First-principles data

## C17H15CuNO4 (space group P-1)
hybrid DFT (HSE06) results
calculated band-gap energy: 3.34 eV

## strontiofluorite (SrF2)
hybrid DFT (HSE06) results
calculated band-gap energy: 9.02 eV

## Sr3Zn3BiAs2H3 (space group R3)
DFT-PBEsol results
calculated band-gap energy: 0.91 eV

## TaZrSi (space group I4/mmm)
hybrid DFT (HSE06) results
calculated band-gap energy: 0.00 eV